Simulation summary

Ga2AgMg3 (space group P4/mmm, tetragonal) was studied in r2SCAN, where its reflectance dip wavelength equals 510 nm and its reflectivity at the bottom of the spectral dip equals 68 %.
Within r2SCAN, Mo2RhPt5 (space group Amm2) is found to have a reflectance dip wavelength of 580 nm and a reflectivity at the bottom of the spectral dip of 62 %.
Hf3Pd2Cu (space group P4/mmm) was studied in r2SCAN, where its reflectance dip wavelength equals 400 nm and its reflectivity at the bottom of the spectral dip equals 23 %.
Sr2Sb2Te (space group I4/mmm, tetragonal) was studied in r2SCAN+rVV10, where its reflectance dip wavelength equals 460 nm and its reflectivity at the bottom of the spectral dip equals 19 %.
InSc2 (space group P63/mmc, hexagonal) was studied in r2SCAN, where its reflectance dip wavelength equals 480 nm and its reflectivity at the bottom of the spectral dip equals 40 %.
Within r2SCAN, SnPdMgLi (space group F-43m, cubic) is found to have a reflectance dip wavelength of 610 nm and a reflectivity at the bottom of the spectral dip of 5 %.
Within r2SCAN, In7Sr2Ge (space group P-4m2, tetragonal) is found to have a reflectance dip wavelength of 580 nm and a reflectivity at the bottom of the spectral dip of 55 %.
Within r2SCAN, W2TaTi (space group F-43m, cubic) is found to have a reflectance dip wavelength of 710 nm and a reflectivity at the bottom of the spectral dip of 48 %.
Y3LaSr4Te8 (space group R-3m, rhombohedral) was studied in r2SCAN+rVV10, where its reflectance dip wavelength equals 650 nm and its reflectivity at the bottom of the spectral dip equals 10 %.